- YScCr2O6 [R3, no. 146]: r²SCAN+U largest spin magnetic moment in an atom-centered sphere 2.41 μ_B
- BiIn2Se4I [Pnma], at 300 K: r²SCAN+rVV10 κ_lat (b axis) 1.3 W m⁻¹ K⁻¹
- VCrMn2 [P4/mmm, no. 123]: DFT-r2SCAN formation energy -0.14 eV per atom
- NaCu2(SeO4)2(OH)2 [C2/m, no. 12], (20-1) face, terminated by O over O, Se and H, from the bulk band edges: DFT-HSE06 surface EA 7.74 eV
- Mg(HSeO3)2 [P21/c, no. 14]: DFT-r2SCAN shear modulus 27.6 GPa, tensile modulus 68.0 GPa, Poisson's ratio 0.23, D_calc 3.51 g/cm3, bulk modulus (K) 41.6 GPa, A^U 1.4
- Ba3SrTa2O9 [P63/mmc, no. 194]: DFT-HSE06 formation energy -3.08 eV per atom
- SrNiAl3 [Pnma, no. 62]: DFT-r2SCAN formation energy -0.40 eV per atom
- LaRhPF [P4/nmm, no. 129]: DFT-r2SCAN average interband ε₂ between 800 and 2500 nm 15
- Y3PTe2 [P-3m1, no. 164]: MACE-MPA-0 (machine-learned potential) single-crystal elastic constant C44 51.16 GPa, VRH Poisson's ratio 0.263, polycrystalline longitudinal elastic wave velocity vl 4.527 km s⁻¹, transverse sound velocity vt of the polycrystalline aggregate 2.566 km s⁻¹, θD^el 283.4 K
- InGaZnO4 [P2/m, no. 10], complex formed by a W dopant on an In site and a Ga vacancy defect (W(In)–Vac(Ga)), compositionally ordered alloy: DFT-HSE06 (remark: W_In–v_Ga can rearrange into a lower defect; v_Ga can rearrange into a lower defect) binding energy Eb for W(In) (q = +2) + Vac(Ga) (q = -3) → (W(In)-Vac(Ga)) (q = -1) (positive = bound) 2.24 eV
- GaSiO3 [P-31m], (10-11) surface: DFT-r2SCAN surface formation energy 1.22 J/m²
- Sc3Ru2PdSn3 [P-62m, no. 189]: DFT-r2SCAN EFG Vzz (Sn) 16.5 ×10²¹ V/m², Sn-site field-gradient asymmetry parameter 0.76
- NaMnScF6 [P42nm, no. 102]: r²SCAN+U paramagnetic Curie–Weiss temperature -0.16 K
- Ta3WSe2S6 [Imm2]: r²SCAN+rVV10 average Bader charge of Ta 1.78 e, average Bader charge of W 1.47 e, average Bader charge of Se -0.75 e, average Bader charge of S -0.89 e
- Cs3SO4H [P-43m], +2% uniaxial strain along [111]: r²SCAN+rVV10 cell volume per atom 23.2 A^3/atom
- BaSnWO6 [P312]: DFT-PBEsol effective mass of electrons 0.64 m_0